First-principles data

When cubic PtPdAgSb [F-43m, #216] is calculated with HSE06, the formation energy from the elements is -0.36 eV per atom. We ran r²SCAN on Ag4HgGe2S7 [Cc] and found that its position of the strongest infrared absorption band is 229 cm^-1, its IR intensity of the most intense mode is 381 km/mol, its summed IR intensity ΣI_IR is 3603 km/mol and its highest infrared-active longitudinal optical mode frequency is 422 cm^-1. When Rb2Mg3S4 [Ibam] is calculated with r2SCAN+rVV10 shifted to the HSE06 gap, the threshold energy for direct absorption of 1 per micrometer is 4.48 eV, the calculated absorption edge offset above E_g is 0.18 eV, the threshold energy for direct absorption of 10 per micrometer is 5.21 eV, the direct optical absorption coefficient α at λ = 589 nm is 0.00 per μm and the limiting efficiency of a 0.5-micrometre-thick solar cell based on the direct absorption spectrum is 0.0 %. We ran r2SCAN with HSE06 band edges on the point defect O_As in chalcopyrite zinc germanium arsenide (in the growth that favours it most) and found that its formation energy (E_F = E_g/2) is 1.82 eV.